ilmenite-type VCuO3 (R-3); HSE; cell volume V (hexagonal axes, 30 atoms): 306.1 Å³; volume per atom: 10.20 Å³
ordered Ba0.25Sr0.75ZrO3 (Amm2); GGA-PBEsol; unit cell volume: 557.3 Å³; number of atoms in the cell: 40
Nb6Hf10C15 (Im-3m); r²SCAN; cell volume (Z = 2): 765.7 Å³; volume per atom: 12.35 Å³
HgMg3O4 (P2/m); GGA-PBE; cell volume: 178.4 Å³; number of formula units Z: 2
LiBO2 (Pna21); GGA-PBEsol; unit cell volume (16 atoms): 115.0 Å³; volume per atom: 7.190 Å³
AgSrAs (P63/mmc); GGA-PBE; unit cell volume: 153.2 Å³; number of atoms in the cell: 6; volume per atom: 25.53 Å³
Re4Hf9Si (P63/mmc); r²SCAN; unit cell volume: 545.4 Å³; number of formula units Z: 2; volume per atom: 19.48 Å³
Zn3Pd3Mg5Y (Imm2); GGA-PBEsol; conventional cell volume (24 atoms): 413.3 Å³
Y3C2 (R-3m); r2SCAN+rVV10; cell volume (hexagonal axes, Z = 3): 318.4 Å³
NbRb2Cl6 (Fm-3m); PET-OMAD-S (machine-learned potential); volume of the unit cell: 986.1 Å³; number of formula units Z: 4
BaNaTeF (P4/nmm); r2SCAN+rVV10; volume of the unit cell: 216.8 Å³; number of formula units Z: 2; volume per atom: 27.10 Å³
MgSrBa2 (P4/mmm); PET-MAD-S 1.6 (machine-learned potential); unit cell volume: 206.9 Å³; number of formula units Z: 1
Ge3Si (P63mc); RPBE; unit cell volume: 188.9 Å³; number of atoms in the cell: 8; volume per atom: 23.61 Å³
thallium iodide (R3m); r2SCAN+rVV10; cell volume (hexagonal axes): 807.3 Å³; number of atoms in the cell: 18
Zn3Zr2Nb (P4/mmm); HISS; unit cell volume (Z = 1): 105.4 Å³
MoNbRu4Co2 (Pmm2); GGA-PBEsol; unit cell volume (8 atoms): 105.5 Å³
SnSb2Se2Te2 (I-4m2); r²SCAN; cell volume: 422.5 Å³; number of formula units Z: 2; volume per atom: 30.18 Å³
CoFeRh8 (Cmmm); GGA-PBEsol; cell volume V: 259.9 Å³; number of formula units Z: 2
C12H16Cl2CuN4O2 (P-1); HSE06+D3(BJ); unit cell volume: 366.2 Å³; number of atoms in the cell: 37
MgZnTe2 (P-4m2); HSE; unit-cell volume (4 atoms): 125.4 Å³
Fe6GaGe (P4/mmm); r²SCAN; unit cell volume: 96.80 Å³; number of formula units Z: 1
ZrAgIn (P63/mmc); HSE; unit-cell volume: 123.2 Å³; number of atoms in the cell: 6
CdZnO2 (P3m1); LDA; unit cell volume (12 atoms): 161.0 Å³
Ag3Cu2AuIn2 (Pmm2); PET-OMat-S (machine-learned potential); unit cell volume (8 atoms): 144.5 Å³
Ga2PAs (Pmn21); MS-B86bl; cell volume V (8 atoms): 175.1 Å³
SnAl4S4 (Pa-3); r²SCAN; unit-cell volume (72 atoms): 1637 Å³; volume per atom: 22.74 Å³
WC-type niobium nitride; GGA-PBE; unit cell volume: 21.89 Å³; number of atoms in the cell: 2; volume per atom: 10.94 Å³
Sn2Cu2Dy (I4/mmm); PET-OMat-S (machine-learned potential); unit cell volume: 206.8 Å³; number of formula units Z: 2
ordered Mg3In0.75Ga0.25 (P4/mmm); r²SCAN; cell volume V (16 atoms): 347.2 Å³; volume per atom: 21.70 Å³
GaGe2BiSe5 (P3m1); rev-vdW-DF2; volume of the unit cell: 219.5 Å³; number of atoms in the cell: 9; volume per atom: 24.39 Å³
rocksalt scandium nitride; GGA-PBEsol; unit cell volume: 88.99 Å³; number of atoms in the cell: 8
V3Se (I-42m); GGA-PBEsol; volume of the conventional unit cell (32 atoms): 426.9 Å³; volume per atom: 13.34 Å³